Computed values

1. GaIn₂N₃ (P3̄m1, no. 164), at 5 GPa: HSE06 computed minimum vertical band gap 1.903 eV